r2SCAN run on Y6GeSi2Se3 (C2/m) finished: energy above the convex hull = 24 meV per atom, cohesive energy (E_coh) = 5.34 eV atom⁻¹, electronic DOS g(EF) = 0.14 per eV per atom, unrenormalised electronic heat capacity coefficient = 4.1 mJ/(mol K²), ρ = 4.98 g cm⁻³
r2SCAN+rVV10, harmonic, at constant volume run on K2PtTe2 (Cmc21) finished: harmonic phonon specific heat Cph at 298 K using the r2SCAN functional = 121.5 J/(mol K)
PBEsol+DMFT run on VSn (P6/mmm) finished: γel = 7.376 mJ/(mol K²)
PBEsol+DMFT run on Mn8Cr (I4/mmm) finished: γel = 100.35 mJ/(mol K²)
PBEsol+DMFT run on Co2PtNi3 (P3m1), -3.6% biaxial strain in the (0001) plane finished: γel = 92.76 mJ/(mol K²)
PBEsol+DMFT run on barium hafnium niobium oxide Ba2HfNbO6 (Fm-3m) finished: γel = 10.29 mJ/(mol K²)
PBEsol+DMFT run on intermetallic Co2Ag3Ni3 (Amm2) finished: γel = 137.76 mJ/(mol K²)
r2SCAN+U+rVV10 run on MoC4O4F6 (P-1) finished: CV at 50 K = 61 J/(mol K), CV at 100 K = 112 J/(mol K), CV at 200 K = 180 J/(mol K), CV at 298 K = 225 J/(mol K), CV at 600 K = 306 J/(mol K), CV at 1000 K = 344 J/(mol K)
PBEsol+DMFT run on cesium nickel rhodium sulfide Cs2NiRhS4 (P2/c), 2 + 2 superlattice finished: γel = 35.176 mJ/(mol K²)
r2SCAN run on intermetallic La2Ir4CuGa3 (P-4m2) finished: energy above the convex hull = 43 meV per atom, cohesive energy (E_coh) = 5.57 eV atom⁻¹, electronic DOS g(EF) = 0.41 per eV per atom, unrenormalised electronic heat capacity coefficient = 9.7 mJ/(mol K²), ρ = 11.78 g cm⁻³, formation enthalpy with spin-orbit coupling = -0.676 eV atom⁻¹
r2SCAN run on intermetallic LaAgZn11 (C2/m) finished: energy above the convex hull = 49 meV per atom, cohesive energy (E_coh) = 1.97 eV atom⁻¹, electronic DOS g(EF) = 0.25 per eV per atom, unrenormalised electronic heat capacity coefficient = 7.5 mJ/(mol K²), ρ = 7.67 g cm⁻³
r2SCAN run on copper zinc fluoride Cu2ZnF8 (P2_1/c) finished: phonon entropy Sph(50 K) = 26 J/(mol K), phonon entropy Sph(100 K) = 82 J/(mol K), phonon entropy Sph(200 K) = 187 J/(mol K), phonon entropy Sph(298 K) = 270 J/(mol K), phonon entropy Sph(600 K) = 441 J/(mol K), phonon entropy Sph(1000 K) = 576 J/(mol K)
PBEsol+DMFT run on intermetallic Sc4FeZn3 (P4/mmm) finished: γel = 14.160 mJ/(mol K²)
r2SCAN run on intermetallic MnPd3Pt4 (C2/m) finished: energy above the convex hull = 26 meV per atom, cohesive energy (E_coh) = 5.03 eV atom⁻¹, electronic DOS g(EF) = 1.36 per eV per atom, unrenormalised electronic heat capacity coefficient = 25.76 mJ/(mol K²), ρ = 15.97 g cm⁻³, formation enthalpy with spin-orbit coupling = -0.242 eV atom⁻¹
r2SCAN run on Heusler InAg2Dy finished: phonon entropy Sph(50 K) = 36.4 J/(mol K), phonon entropy Sph(100 K) = 86.4 J/(mol K), phonon entropy Sph(200 K) = 150.0 J/(mol K), phonon entropy Sph(298 K) = 188.4 J/(mol K), phonon entropy Sph(600 K) = 257.6 J/(mol K), phonon entropy Sph(1000 K) = 308.4 J/(mol K)
PBEsol+DMFT run on hafnium nickel phosphide Hf2NiP (P2_1/m) finished: γel = 5.892 mJ/(mol K²)
PBEsol+DMFT run on TaWCr2 (Fm-3m), (110) surface, 6.4 Å film finished: γel = 21.400 mJ/(mol K²)
PET-MAD, harmonic, at constant volume, on a structure that the potential relaxed and DFT didn't run on niobium nitride Nb3N4 (Cmcm) finished: harmonic phonon heat capacity at 298 K calculated with a machine-learned potential = 130.9 J/(mol K)
r2SCAN run on calcium indium aluminum sulfide CaInAlS4 (Cmcm) finished: phonon entropy Sph(50 K) = 23.1 J/(mol K), phonon entropy Sph(100 K) = 67.2 J/(mol K), phonon entropy Sph(200 K) = 146.3 J/(mol K), phonon entropy Sph(298 K) = 205.1 J/(mol K), phonon entropy Sph(600 K) = 319.2 J/(mol K), phonon entropy Sph(1000 K) = 406.7 J/(mol K)
PBEsol+DMFT run on intermetallic Co5Pt4 (I4/mmm) finished: γel = 188.01 mJ/(mol K²)
r2SCAN+rVV10 run on CsSmZnTe3 (Cmcm) finished: CV at 50 K = 85.8 J/(mol K), CV at 100 K = 126.0 J/(mol K), CV at 200 K = 142.8 J/(mol K), CV at 298 K = 146.4 J/(mol K), CV at 600 K = 148.8 J/(mol K), CV at 1000 K = 149.4 J/(mol K)
r2SCAN+rVV10 run on pentafluorophenylsilver (AgC6F5) (Cmcm) finished: CV at 50 K = 47 J/(mol K), CV at 100 K = 86 J/(mol K), CV at 200 K = 140 J/(mol K), CV at 298 K = 176 J/(mol K), CV at 600 K = 239 J/(mol K), CV at 1000 K = 272 J/(mol K)
r2SCAN run on Ta4Hf2Ge3C3 (C2/c) finished: energy above the convex hull = 30 meV per atom, cohesive energy (E_coh) = 7.24 eV atom⁻¹, electronic DOS g(EF) = 0.45 per eV per atom, unrenormalised electronic heat capacity coefficient = 12.8 mJ/(mol K²), ρ = 12.64 g cm⁻³, formation enthalpy with spin-orbit coupling = -0.654 eV atom⁻¹
r2SCAN+rVV10 run on amorphous Hf83Ti9Ta8 oxide (remark: a learned potential made the glass) finished: phonon entropy Sph (T = 300 K) = 2.41 k_B per atom, zero-point energy = 68.8 meV per atom
r2SCAN run on intermetallic La5Ag2Au5 (C2/m) finished: energy above the convex hull = 66 meV per atom, cohesive energy (E_coh) = 4.24 eV atom⁻¹, electronic DOS g(EF) = 0.64 per eV per atom, unrenormalised electronic heat capacity coefficient = 18.1 mJ/(mol K²), ρ = 9.98 g cm⁻³, formation enthalpy with spin-orbit coupling = -0.719 eV atom⁻¹
r2SCAN run on intermetallic LaSc4Cu5 (P4/mmm) finished: energy above the convex hull = 23 meV per atom, cohesive energy (E_coh) = 4.18 eV atom⁻¹, electronic DOS g(EF) = 0.64 per eV per atom, unrenormalised electronic heat capacity coefficient = 15.0 mJ/(mol K²), ρ = 5.83 g cm⁻³
PBEsol+DMFT run on TaCr2 (I41/amd) finished: γel = 8.760 mJ/(mol K²)
PBEsol+DMFT run on intermetallic Na2IrNi (R3m) finished: γel = 36.688 mJ/(mol K²)
PBEsol+DMFT run on cobalt monogermanide (CoGe) (Pnma), (0 0 1) surface plane, 9.1 Å film finished: γel = 5.072 mJ/(mol K²)
r2SCAN run on Ca2Pd9Bi (P4/mmm) finished: energy above the convex hull = 36 meV per atom, cohesive energy (E_coh) = 4.05 eV atom⁻¹, electronic DOS g(EF) = 0.62 per eV per atom, unrenormalised electronic heat capacity coefficient = 17.5 mJ/(mol K²), ρ = 10.07 g cm⁻³, formation enthalpy with spin-orbit coupling = -0.409 eV atom⁻¹
PBEsol+DMFT run on molybdenum zirconium nitride MoZrN2 (P-6m2) finished: γel = 4.348 mJ/(mol K²)
r2SCAN run on cobalt aluminum silicide Co2AlSi (Fm-3m) finished: energy above the convex hull = 0.0 meV per atom, cohesive energy (E_coh) = 4.95 eV atom⁻¹, electronic DOS g(EF) = 0.25 per eV per atom, unrenormalised electronic heat capacity coefficient = 2.32 mJ/(mol K²), ρ = 6.65 g cm⁻³